Calculated properties

1. Pu$_{5}$S$_{6}$ in No. 12: r2SCAN meta-GGA conventional cell volume (Z = 2) 548.2 Å³
2. Ag$_{2}$Mg$_{2}$TeO$_{6}$ in No. 12: r2SCAN meta-GGA unit cell volume (Z = 2) 303.6 Å³
3. InGaN2 in R3m: DFT (PBEsol) unit cell volume (hexagonal axes, 12 atoms) 160.9 Å³, volume per atom 13.40 Å³
4. GeO$_{2}$ in No. 56: DFT (PBEsol) volume of the unit cell (Z = 8) 393.1 Å³
5. langasite-type Sr$_{3}$Fe$_{3}$TaSi$_{2}$O$_{14}$: r2SCAN+U unit cell volume (23 atoms) 308.9 Å³
6. Zn$_{4}$Be$_{12}$PoSe$_{15}$ in No. 160: r2SCANh volume of the conventional unit cell (hexagonal axes) 1818 Å³, number of formula units Z 3
7. La3MnFe2C6 in Amm2: r2SCAN meta-GGA conventional cell volume (24 atoms) 345.4 Å³
8. La$_{8}$CuAg$_{2}$ in No. 12: r2SCAN meta-GGA unit cell volume 679.8 Å³, number of formula units Z 2
9. Mn$_{2}$FeSe$_{3}$ in No. 193: r2SCAN+rVV10 unit cell volume (Z = 2) 227.4 Å³
10. rock-salt HgSe in No. 225: DFT (PBEsol) volume of the conventional unit cell (Z = 4) 183.3 Å³, volume per atom 22.92 Å³
11. Ba$_{2}$SnPbO$_{6}$ in No. 123: DFT (PBE) conventional cell volume (Z = 1) 156.3 Å³
12. B$_{3}$P$_{2}$Sb in No. 156: HSE06 hybrid DFT volume of the conventional unit cell (Z = 2) 163.3 Å³
13. ordered Ba$_{0.5}$Ca$_{0.5}$Te in No. 123: PET-OMat-S (machine-learned potential) volume of the unit cell 157.2 Å³, number of atoms in the cell 4, volume per atom 39.30 Å³
14. CsAsH$_{2}$ in No. 8: r2SCAN meta-GGA conventional cell volume 217.5 Å³, number of formula units Z 2, volume per atom 27.19 Å³
15. PbC2NH8I2Br in P1: r2SCAN meta-GGA unit-cell volume (15 atoms) 268.1 Å³
16. AlInP2 in P-4m2: PBE+D4 unit-cell volume 90.71 Å³, number of formula units Z 1, volume per atom 22.68 Å³